Computed values

HfPd$_2$ in Immm, #71, cell parameters taken from TaPd$_2$
functional: r2SCAN
remark: without LO-TO splitting
highest Γ-point phonon frequency: 203 cm^-1

BN in F-43m, Sn migration by the interstitial mechanism, zinc-blende, charge +2
functional: HSE06
E$_m$ (3D): 7.03 eV

C$_{28}$H$_{36}$N$_{12}$ in P-1, #2
functional: r²SCAN+rVV10
hull distance: 267 meV atom⁻¹
cohesive energy per atom: 4.67 eV per atom
mass density: 1.34 g/cm³

CaPdO$_3$ in R-3, #148
functional: PBEsol
softest optical mode frequency at q = 0 (negative if unstable): 197.6 cm^-1
mean electronic dielectric constant ε$_∞$: 6.775
average lattice thermal conductivity at room temperature: 8.886 W m-1 K-1
κ$_L$ perpendicular to c at room temperature: 9.913 W m-1 K-1
lattice contribution to the c-axis thermal conductivity at room temperature: 6.833 W m-1 K-1
average κ$_L$ at room temperature (isotopically pure): 8.960 W m-1 K-1

CdBeSe2 in Pna21, Li on Cd's site
functional: r²SCAN with HSE06 band edges
remark: further charges may be stable
no. of unpaired e⁻ (charge 0): 1
no. of unpaired e⁻ (charge -1): 0.00

PbGa2UBr8 in P2/m
functional: r²SCAN+U
total magnetic moment per atom: 0.2 Bohr magnetons per atom

wurtz-stannite Li$_2$CdSnS$_4$
functional: r2SCAN
E$_{form}$: -1.0 eV per atom

Na4AgF5 in Immm, O on F's site, site 2d at 0.5 0 0.5, in the growth that favours it most
functional: r²SCAN with HSE06 band edges
remark: further charges may be stable
formation energy at the VBM for charge state 0: 1.64 eV
formation energy at the VBM for charge state -1: 3.97 eV

TiNbFe$_4$ in F-43m, #216
functional: r2SCAN
⟨q$_{Bader}$⟩(Ti): 1.33 e
⟨q$_{Bader}$⟩(Nb): 0.82 e
⟨q$_{Bader}$⟩(Fe): -0.54 e

paraelectric SbSI, T = 300 K
functional: r²SCAN+rVV10
a-axis lattice thermal conductivity of a single 100 nm grain: 0.41 W m-1 K-1
intragrain lattice thermal conductivity along b for a grain size of 100 nm: 2.9 W m-1 K-1
lattice thermal conductivity κ$_L$ of an individual 100 nm crystallite along the c axis: 0.46 W m-1 K-1

PdAu$_6$Zn$_5$ in Cmmm, #65
functional: r2SCAN
⟨q$_{Bader}$⟩(Pd): -0.13 e
⟨q$_{Bader}$⟩(Au): -0.50 e
⟨q$_{Bader}$⟩(Zn): 0.63 e

Y6MnSi2S14 in P3
functional: HSE06
calculated band gap E$_g$: 2.5 eV

tetragonal PdHg(101)/delafossite PtCoO$_2$(01-12) stack
functional: r²SCAN+rVV10
work of separation per unit area: 1.58 J/m²
shortest interatomic distance across the interface: 2.19 angstrom
contact potential: -0.20 eV

CsNb(PO4)2 in C2/m
functional: HSE06
high-frequency dielectric constant: 2.82
refractive index: 1.68
birefringence δ: 0.105
reflectivity below the band gap: 0.064
optical polarizability: 18.3 Å³ per formula unit

KZn2(BO3)Br2 in R32, p-type carriers
functional: r²SCAN with spin–orbit coupling
thermopower S with 1e+18 carriers/cm³ at 600 K: 739 μV/K
thermopower S with 1e+19 carriers/cm³ at 600 K: 540 μV/K
thermopower S with 1e+20 carriers/cm³ at 600 K: 342 μV/K
thermopower S with 1e+21 carriers/cm³ at 600 K: 147 μV/K

cubic GaSb(110)/cubic Ca$_3$BiN(110) stack
functional: r²SCAN+rVV10
work of separation per unit area: 0.616 J/m²
shortest interatomic distance across the interface: 2.96 angstrom

Lu(SeO$_3$)F in P2$_1$/m, #11, O vacancy (VO), Wyckoff 2e, fractional coordinates (0.08, 0.25, 0.47), defect formation energy minimized over allowed chemical potentials
functional: r²SCAN with HSE06 band edges
remark: further charges may be stable
formation energy at the VBM for charge state +2: -1.67 eV
formation energy at the VBM for charge state +1: -0.40 eV
formation energy at the VBM for charge state 0: 1.68 eV

CoH in Fm-3m
functional: r2SCAN
B$_0$: 167 GPa

CdHgS$_2$ in I-42d, #122
functional: CAM-B3LYP
calculated band gap E$_g$: 3.7 eV

NbMoTi$_4$Si$_2$C$_8$ in Pm, #6
functional: r2SCAN
mass density: 4.433 g/cm³
average nearest-neighbor distance ⟨d$_{NN}$⟩: 1.961 angstrom
a: 5.790 angstrom
lattice constant b: 3.259 angstrom
length of lattice vector c: 10.57 angstrom
interaxial angle β in the conventional cell: 91.42 deg

Fr$_2$HCl in R-3m, #166
functional: r²SCAN+rVV10
electron effective mass for density of states calculations: 0.46 mₑ
conduction-band effective DOS at room temperature: 7.9e+18 per cm³
energy of the next conduction band above the lowest one: 1.65 eV
effective mass (holes): 5.7 mₑ
density of states effective mass of holes: 13 mₑ
effective density of states for holes at room temperature: 1.2e+21 per cm³

BiSc$_2$TeO$_8$ in Cmmm, #65
functional: r2SCAN
real part of the dielectric constant at a wavelength of 633 nm: 3.8
absorptive part ε$_2$ of the complex permittivity for 633 nm light: 0.61

MgAg3Al3 in R-3
functional: r2SCAN
resistivity–mean free path product along the worst axis: 17.7 ×10⁻¹⁶ Ω m²

CaCo$_4$Sn$_6$ in I-42m, #121
functional: r2SCAN
E$_{form}$: -0.1 eV per atom

amorphous Hf$_{33.33}$O$_{66.67}$, B at an interstitial site (B$_{\mathrm{i}}$), site-to-site average
functional: r2SCAN
remark: the same calculation in HSE06 failed its lab check; a learned potential made the glass
(+2/+3) charge transition level above the VBM: 3.61 eV
(+1/+2) charge transition level above the VBM: 2.94 eV
(+1/+3) charge transition level above the VBM: 3.27 eV

Zr$_5$Si$_2$Te$_2$ in Cmce, #64
functional: r2SCAN
density of states at the Fermi level with spin-orbit coupling: 0.32 per eV per atom

CaAgSi in Imm2
functional: r2SCAN
Fermi-level density of states: 0.26 per eV per atom

Ba4Cu3Al in Pmm2
functional: r2SCAN
resistivity–mean free path product along the worst axis: 41.7 ×10⁻¹⁶ Ω m²

Mg$_6$Zn$_2$N in Fm-3m, #225
functional: PBEsol
E$_{form}$: -0.2 eV per atom

Ca$_3$MnN$_4$ in Pmn2$_1$, #31
functional: r2SCAN
electric field gradient V$_{zz}$ at Mn: -5.84 ×10²¹ V/m²
Mn quadrupolar asymmetry parameter η$_Q$: 0.11
abs(C$_Q$) for Mn: 46.6 MHz
highest Mn NQR frequency: 13.9 MHz

C$_6$H$_8$CaO$_7$ in C2/m, #12
functional: r²SCAN+rVV10
electric field gradient V$_{zz}$ at Ca: 1.36 ×10²¹ V/m²
Ca quadrupolar asymmetry parameter η$_Q$: 0.49
abs(C$_Q$) for Ca: 1.34 MHz
highest Ca NQR frequency: 0.280 MHz

Ba$_2$SrO$_3$ in P-3m1, #164
functional: r2SCAN
average on-site IFC (Ba): 93 N/m
average on-site IFC (Sr): 98 N/m
average on-site IFC (O): 64 N/m